Simulation summary

We ran PBEsol on Tl2PdF3Br [Amm2] (+2.25% [001]/[100] shear strain) and found that its hole mass (harmonic mean over directions) is 0.866 m_e, its energy relative to the unstrained cell is 0.265 meV/atom and its shear stress is 0.145 GPa. We ran HSE06 on MgP4 (magnesium tetraphosphide) [P4_12_12] and found that its calculated least direct gap is 2.13 eV and its calculated band gap with spin-orbit coupling is 2.12 eV. When Nb4VO5 [P4mm] is calculated with r²SCAN+U, the density is 6.81 g/cm³, the energy above competing phases is 64 meV/atom and the states at Fermi level is 0.32 per eV per atom. When the interface of Ga0.125In0.875As with In0.25Al0.75As0.6875Sb0.3125, (001) orientation, at the in-plane lattice constant of In0.625Al0.375As is calculated with HSE06 + SOC, the electron barrier from the first layer into the second is 1.08 eV, the hole barrier from the first layer into the second is 0.110 eV, the calculated first layer's gap is 0.362 eV and the calculated second layer's gap is 1.55 eV. We ran r2SCAN on LaCo2Al2B [P4/mmm] and found that its nearest neighbours (Co–B) is 2.00 Å, its nearest neighbours (Co–Al) is 2.43 Å and its nearest neighbours (La–B) is 2.87 Å. We ran r2SCAN on La4RuPd2 [C2/m] and found that its wavelength (dip in reflectance) is 430 nm and its reflectance (dip in reflectance) is 48 %. We ran r2SCAN on Ca2AlRhO6 [P2_1/c] and found that its formation energy is -2.44 eV per atom. We ran r²SCAN with HSE06 band edges on K substituting for Ba in Ba2InO3F [P4/nmm] (2c position, (x, y, z) = (0.25, 0.25, 0.38)) (remark: further charges may be stable) and found that its unpaired electrons (charge 0) is 1 and its unpaired electrons (charge -1) is 0.00. When Sr2Zn3 [Immm] is calculated with r2SCAN, the bulk modulus is 32 GPa. When erbium orthoaluminate perovskite is calculated with a model fitted to full electron-phonon transport (PBEsol, on bands fitted to HSE06's), the best power factor with electrons, as a mean over directions, by a model fitted to full matrix elements is 4.2 μW/(cm K²). When ScTiRuO6 [P-31c] is calculated with r2SCAN, the electrons per atom (filled shells, Sc 3d) is 1.1, the band centre from the valence band top (filled shells, Sc 3d) is -3.46 eV, the electrons per atom (filled shells, Ti 3d) is 1.9, the band centre from the valence band top (filled shells, Ti 3d) is -3.86 eV, the electrons per atom (filled shells, Ru 4d) is 5.5 and the band centre from the valence band top (filled shells, Ru 4d) is -4.26 eV. We ran r2SCAN on Rb4SnO4 [P-1] and found that its electrons per atom (filled shells, O 2p) is 5.2 and its band centre from the valence band top (filled shells, O 2p) is -0.78 eV. We ran r²SCAN+rVV10 with HSE06 band edges on I-42d CuAlTe2(110) grown on P-4m2 InGaAs2(100) [zincblende (110)] (remark: not checked against measurements) and found that its valence offset (film less substrate) is -0.15 eV and its conduction offset (film less substrate) is 1.41 eV. When Rb2LiHgCl5 [Cmc2_1] is calculated with r²SCAN+rVV10, the electrons per atom (filled shells, Rb 4p) is 6.0, the band centre from the valence band top (filled shells, Rb 4p) is -8.40 eV, the electrons per atom (filled shells, Hg 5d) is 10, the band centre from the valence band top (filled shells, Hg 5d) is -5.00 eV, the electrons per atom (filled shells, Cl 3p) is 5.7 and the band centre from the valence band top (filled shells, Cl 3p) is -1.16 eV. When I-42d CdSiAs2(110) grown on Fd-3m Ge(110) is calculated with r²SCAN+rVV10 with HSE06 band edges (remark: not checked against measurements), the valence offset (film less substrate) is -0.80 eV and the conduction offset (film less substrate) is -0.02 eV. When K substituting for Ba in Ba2NdSbO6 [R-3] is calculated with r²SCAN with HSE06 band edges, the zero phonon line (electron capture at charge 0) is 4.92 eV, the relaxation energy (electron capture at charge 0) is 1.27 eV, the mean phonon energy (electron capture at charge 0) is 52 meV, the lower bound on the Huang Rhys factor (electron capture at charge 0) is 24.2, the classical barrier to nonradiative capture (electron capture at charge 0) is 2.64 eV and the emission peak if radiative (electron capture at charge 0) is 3.66 eV.